First-principles data

r2SCAN meta-GGA predicts that Na4WSe4S [P21] has a magnetic moment of 0.00 μB/formula unit.

r²SCANh gives orthorhombic Bi12 O25 Sr8 [Pmm2] a magnetic moment of 0.00 μB/formula unit.

r2SCAN meta-GGA predicts that HfO(ClO2)2 [C2221] has a magnetic moment of 0.00 μB/formula unit.

r2SCAN meta-GGA gives LiHg3 [P63/mmc] a magnetic moment of 0.00 μB/formula unit.

r2SCAN meta-GGA predicts that monoclinic Ba3 O9 Pa1 Pu2 [C2/m] has a magnetic moment of 0.00 μB/formula unit.

r2SCAN meta-GGA predicts that trigonal Ni1 Te2 Ti1 [P-3m1] has a magnetic moment of 0.01 μB/formula unit.

r²SCAN+rVV10 gives tetragonal La2 Sn1 Te1 [I4_1/amd] a magnetic moment of 0.00 μB/formula unit.

GGA-PBEsol gives cubic Co1 Fe1 [Pm-3m] a magnetic moment of 4.42 μB/formula unit.

SCAN gives orthorhombic Au3 Co3 In1 Sn1 [Pmm2] (remark: another spin order may be lower) a magnetic moment of 5.36 μB/formula unit.

r²SCAN+rVV10 gives trigonal Ca1 Mg2 N2 [P-3m1] a magnetic moment of 0.00 μB/formula unit.

HISS predicts that tetragonal Co1 Na2 O4 Sr1 [I-4] (remark: other calculations of this phase find no net moment) has a magnetic moment of 3.00 μB/formula unit.

r²SCAN+rVV10 predicts that Ho2RhCu [P21/m] (remark: 4f moments left out) has a magnetic moment of 0.00 μB/formula unit.

r²SCAN+D4 predicts that monoclinic Cl1 F1 N2 S3 [P2_1] has a magnetic moment of 0.00 μB/formula unit.

r²SCAN+rVV10 predicts that tetragonal Mg1 Pb4 Se4 Te1 [I4/m] has a magnetic moment of 0.00 μB/formula unit.

r2SCAN meta-GGA predicts that rhombohedral Ca2 Cl1 P1 [R-3m] has a magnetic moment of 0.00 μB/formula unit.

optB86b-vdW gives tetragonal F32 Hg1 Sn7 [P4/mmm] a magnetic moment of 0.00 μB/formula unit.